Computed values

At the r2SCAN level, the C 1s core level of Mo2C in P-31m, #162 (reference: graphite, in space group 194) shows an electron binding energy with the Fermi level taken as zero of 283.20 eV, a core-level binding energy shift of -1.20 eV, an initial-state shift of -0.01 eV and a core-hole screening contribution to the binding energy shift of -1.19 eV.
At the HSE06 level, the Sn 3d5/2 core level of SrMgSn in Pnma, #62 (remark: The crystal has few states at the Fermi level, so the lifted electron may raise that level in the supercell, and the energy with it. In r2SCAN such crystals' lines lay up to 0.8 eV above those with the electron taken out) shows an electron binding energy with the Fermi level taken as zero of 482.01 eV.
According to HSE06, the W 4f7/2 core level of W2B in I4/mcm, #140 has an electron binding energy with the Fermi level taken as zero of 31.22 eV.
According to r2SCAN, the Te 3d core level of Na3Nd2PaTe6 in C2/m, #12 (reference: NiTe2, in space group 164) has an electron binding energy with the Fermi level taken as zero of 572.77 eV, a core-level binding energy shift of 0.15 eV, an initial-state shift of -0.56 eV and a core-hole screening contribution to the binding energy shift of 0.72 eV.
According to r2SCAN, the Ni 2p core level of LaNiIn4 in Cmcm, #63 (reference: NiAl, in space group 221) has an electron binding energy with the Fermi level taken as zero of 852.37 eV, a core-level binding energy shift of -0.43 eV, an initial-state shift of -0.36 eV and a core-hole screening contribution to the binding energy shift of -0.07 eV.
According to r2SCAN, the Al 2p core level of NiAs-type AlAs (reference: aluminium, in space group 225) has an electron binding energy with the Fermi level taken as zero of 73.15 eV, a core-level binding energy shift of 0.45 eV, an initial-state shift of 0.44 eV and a core-hole screening contribution to the binding energy shift of 0.02 eV.
According to r2SCAN, the Al 2p core level of delta-Ni2Al3 in P-3m1, #164 (reference: aluminium, in space group 225) has an electron binding energy with the Fermi level taken as zero of 72.12 eV, a core-level binding energy shift of -0.58 eV, an initial-state shift of -0.94 eV and a core-hole screening contribution to the binding energy shift of 0.36 eV.